First-principles data

* Co2MnP(210) [#225]: r²SCAN electron work function 4.1 eV